Simulation summary

Formula, Space group, Method, Result
Sr2PtHfO6, "C2/m, #12", r2SCAN with spin–orbit coupling, spin-splitting energy ΔE (VB) 0.00 meV; α (VB spin splitting) 0.00 eV Å; CB spin splitting 0.00 meV; SOC-induced spin-splitting parameter α (conduction band) 0.00 eV Å
lanthanum yttriate, "Imma, #74", r2SCAN with spin–orbit coupling, spin-splitting energy ΔE (VB) 0.00 meV; α (VB spin splitting) 0.00 eV Å; CB spin splitting 0.00 meV; SOC-induced spin-splitting parameter α (conduction band) 0.00 eV Å
Cu2TeSeS2, "Cmc21, #36", r2SCAN with spin–orbit coupling, spin-splitting energy ΔE (VB) 0.00 meV; α (VB spin splitting) 0.08 eV Å; CB spin splitting 67 meV
NaYBr4, "P2/m, #10", r2SCAN with spin–orbit coupling, spin-splitting energy ΔE (VB) 0.00 meV; α (VB spin splitting) 0.00 eV Å; CB spin splitting 0.00 meV; SOC-induced spin-splitting parameter α (conduction band) 0.00 eV Å
Hg3GeSe2F6, P-3m1, r2SCAN with spin–orbit coupling, spin-splitting energy ΔE (VB) 0.00 meV; α (VB spin splitting) 0.00 eV Å; CB spin splitting 0.00 meV; SOC-induced spin-splitting parameter α (conduction band) 0.00 eV Å
Y2BiSbO8, Cmmm, r2SCAN with spin–orbit coupling, spin-splitting energy ΔE (VB) 0.00 meV; α (VB spin splitting) 0.00 eV Å; CB spin splitting 0.00 meV; SOC-induced spin-splitting parameter α (conduction band) 0.00 eV Å
YBiOSe2, "P4/nmm, #129", r2SCAN with spin–orbit coupling, spin-splitting energy ΔE (VB) 0.00 meV; α (VB spin splitting) 0.00 eV Å; CB spin splitting 0.00 meV; SOC-induced spin-splitting parameter α (conduction band) 0.00 eV Å
CsRbAgP, "P21/m, #11", r2SCAN with spin–orbit coupling, spin-splitting energy ΔE (VB) 0.00 meV; α (VB spin splitting) 0.00 eV Å; CB spin splitting 0.00 meV; SOC-induced spin-splitting parameter α (conduction band) 0.00 eV Å
Na2ZnGeS4, "I-4, #82", r2SCAN with spin–orbit coupling, spin-splitting energy ΔE (VB) 0.00 meV; CB spin splitting 0.00 meV
solongoite (Ca2[B3O4(OH)4]Cl), -, r2SCAN with spin–orbit coupling, spin-splitting energy ΔE (VB) 0.00 meV; α (VB spin splitting) 0.00 eV Å; CB spin splitting 0.00 meV; SOC-induced spin-splitting parameter α (conduction band) 0.00 eV Å
K3P6N11, "P4132, #213", r2SCAN with spin–orbit coupling, spin-splitting energy ΔE (VB) 0.00 meV; CB spin splitting 0.00 meV
KBaBi, P63/mmc, r2SCAN with spin–orbit coupling, spin-splitting energy ΔE (VB) 0.00 meV; α (VB spin splitting) 0.00 eV Å; CB spin splitting 0.00 meV; SOC-induced spin-splitting parameter α (conduction band) 0.00 eV Å